DFT results

Stillinger-Weber (force field) predicts that HgZn3S2Se2 (space group Pm) has a cell volume (8 atoms) of 180.9 Å³ and a volume per atom of 22.61 Å³. DFT (LDA) gives SnGeSSe (space group Pmc2_1) a unit cell volume of 180.5 Å³ and a number of formula units Z of 2. DFT-r2SCAN predicts that RbNbO3 (space group Fd-3m) has a volume of the conventional unit cell (80 atoms) of 1227 Å³. DFT-HSE06 gives BeHg3SeTe3 (space group R3m) a unit cell volume (hexagonal axes) of 732.3 Å³, a number of formula units Z of 3 and a volume per atom of 30.51 Å³. DFT-r2SCAN gives TiTaRu3Al3 (space group Pmm2) a unit-cell volume of 118.4 Å³ and a number of formula units Z of 1. Stillinger-Weber (force field) predicts that wurtzite GaN (space group P6_3mc) has a unit cell volume of 45.93 Å³ and a number of atoms in the cell of 4. PET-MAD-S 1.6 (machine-learned potential) gives GaAl3AsSb3 (space group Cm) a cell volume of 442.8 Å³ and a number of formula units Z of 2. DFT-HSE06 gives ScAsS4 (space group I-4) a unit-cell volume (12 atoms) of 327.0 Å³ and a volume per atom of 27.25 Å³. PET-OMAD-S (machine-learned potential) gives LaIn3 (space group Pm-3m) a unit cell volume of 103.9 Å³ and a number of atoms in the cell of 4. r2SCAN+rVV10 predicts that In4Bi3 (space group P21/m) has a unit cell volume of 404.9 Å³ and a number of atoms in the cell of 14. MACE-MPA-0 (machine-learned potential) predicts that MgSb2O6 (space group Cmmm) has a cell volume of 424.3 Å³ and a number of formula units Z of 4. DFT (LDA) gives Zr3PdAl3Si2 (space group P-62m) a volume of the conventional unit cell (9 atoms) of 147.4 Å³. SevenNet-0 (machine-learned potential) predicts that SrPbO3 (space group Imma) has a cell volume (20 atoms) of 309.7 Å³ and a volume per atom of 15.49 Å³. DFT-PBEsol predicts that In2AlBi3 (space group P3m1) has a unit cell volume (Z = 1) of 215.4 Å³. optB88-vdW predicts that Pt5Sn (space group P-1) has a cell volume V (6 atoms) of 99.93 Å³ and a volume per atom of 16.66 Å³. DFT-r2SCAN predicts that LaCoRuGa2 (space group I-4m2) has a unit cell volume (10 atoms) of 181.6 Å³. DFT-r2SCAN gives Li2La3Pb4 (space group C2/m) a unit cell volume (18 atoms) of 513.4 Å³. DFT-r2SCAN predicts that U4Co3Ni (space group R3) has a unit-cell volume (hexagonal axes) of 371.3 Å³ and a number of atoms in the cell of 24. DFT-PBE predicts that Np3Ru4In5 (space group P4/mmm) has a unit cell volume (12 atoms) of 247.2 Å³. PBEsol+D3(BJ) predicts that NbPt3 (space group Pm-3m) has a volume of the conventional unit cell of 59.94 Å³ and a number of formula units Z of 1. MACE-MPA-0 (machine-learned potential) predicts that VMoPt4 (space group Pmmm) has a volume of the conventional unit cell of 90.39 Å³ and a number of atoms in the cell of 6. rev-vdW-DF2 gives Bi2Sb2Te2S (space group R-3m) a unit-cell volume (hexagonal axes, 21 atoms) of 661.9 Å³ and a volume per atom of 31.52 Å³. DFT-PBE gives HfNbN2 (space group P-6m2) a unit cell volume (Z = 1) of 45.91 Å³ and a volume per atom of 11.48 Å³. DFT-HSE06 predicts that Be2Mg2SeTe3 (space group P-4m2) has a conventional cell volume of 208.2 Å³ and a number of formula units Z of 1. r2SCAN+rVV10 predicts that Cu2Bi4Te (space group R-3m) has a unit-cell volume (hexagonal axes) of 625.4 Å³ and a number of atoms in the cell of 21. DFT-r2SCAN predicts that YLuV2O8 (space group I-4m2) has a cell volume of 312.6 Å³ and a number of formula units Z of 2. DFT-r2SCAN predicts that GdMgAlO4 (space group P2_1/c) has a volume of the conventional unit cell (Z = 8) of 577.9 Å³ and a volume per atom of 10.32 Å³. DFT-r2SCAN predicts that Cd3AsClI2 (space group Pm) has a cell volume (Z = 1) of 248.5 Å³. HSE06+D3 gives PbBeF4 (space group Cmcm) a unit cell volume (Z = 4) of 345.4 Å³. rev-vdW-DF2 gives Li2HgSiSe4 (space group I-42m) a unit cell volume (16 atoms) of 389.3 Å³. MACE-MPA-0 (machine-learned potential) predicts that CaNb2O6 (space group C2/m) has a unit-cell volume of 258.9 Å³, a number of atoms in the cell of 18 and a volume per atom of 14.38 Å³. GFN1-xTB (tight binding) gives SnGe (space group P3m1) a volume of the unit cell of 227.9 Å³ and a number of atoms in the cell of 8.